According to HISS, an In atom occupying a Zn lattice site (8-fold site) in hexagonal BaMg6Zn4 (P-6m2) (1 in every 12 substituted) has a mean density of states in a window of roughly ±0.4 eV centred on EF of 0.327 states/eV per atom.
According to mBEEF, a neutral Ti-on-Nb antisite in trigonal Ti5NbC3N3 (P3m1) (48-atom simulation cell) has a mean density of states in a window of roughly ±0.4 eV centred on EF of 0.330 states/eV per atom.
According to r²SCAN-L, trigonal Sn2C13Si (P3m1) has a mean density of states in a window of roughly ±0.4 eV centred on EF of 0.140 states/eV per atom.
At the vdW-DF level, a neutral Pd-on-Te antisite in cubic Pd7Te (Fm-3m) (32-atom simulation cell) shows a mean density of states in a window of roughly ±0.4 eV centred on EF of 1.398 states/eV per atom.
According to r²SCAN, a neutral Nb vacancy in TaNbFe2B2 (Amm2) (30-atom cell) has a mean density of states in a window of roughly ±0.4 eV centred on EF of 0.400 states/eV per atom, a spin polarization near EF of -21.56 %, a total spin moment per cell of 22.77 Bohr magnetons and a largest local magnetic moment (spin contribution) of 2.838 Bohr magnetons.
At the GGA-PBEsol level, a neutral vacancy on the Y sublattice in rhombohedral Y3Mn3S8 (R-3m) (28-atom simulation cell) (remark: not the ground state) shows a mean density of states in a window of roughly ±0.4 eV centred on EF of 0.328 states/eV per atom, a spin polarization near EF of 89.96 %, a total spin moment per cell of 25 Bohr magnetons and a largest local magnetic moment (spin contribution) of 3.915 Bohr magnetons.
According to GGA-PBEsol, a Pd atom occupying a Cu lattice site in monoclinic RbCuTe3 (C2/c) (1 in every 6 substituted) has a mean density of states in a window of roughly ±0.4 eV centred on EF of 0.401 states/eV per atom.
According to GGA-PBEsol, monoclinic YNbSe4 (C2/c) (biaxially strained by +2.25% in the (100) plane) has a mean density of states in a window of roughly ±0.4 eV centred on EF of 0.148 states/eV per atom, an energy relative to the unstrained structure of 8.066 meV/atom and a mean biaxial stress (tension positive) of 2.464 GPa.
According to v2-sregTM, CoNi2Au3Sn6 (C2/m) has a mean density of states in a window of roughly ±0.4 eV centred on EF of 0.478 states/eV per atom.
At the N12 level, La5GaSe4 (I4/m) shows a mean density of states in a window of roughly ±0.4 eV centred on EF of 0.667 states/eV per atom.
According to GGA-PBEsol, monoclinic Zr2Ir4SnSi (C2/m) (SL with (m, n) = (2, 2)) has a mean density of states in a window of roughly ±0.4 eV centred on EF of 0.547 states/eV per atom.
At the r²SCAN+D3(BJ)-ATM+SOC level, a neutral Al-on-Zr antisite in Zr2VAl3 (R-3m) (24-atom cell) shows a mean density of states in a window of roughly ±0.4 eV centred on EF of 0.728 states/eV per atom.